BaSrFeH6 in F-43m
functional: DFT-PBEsol
conventional cell volume (Z = 4): 437.9 Å³

BaIn₂As₂ (barium indium arsenide) in P6₃/mmc
functional: HSE06+D3
volume of the unit cell (Z = 2): 286.8 Å³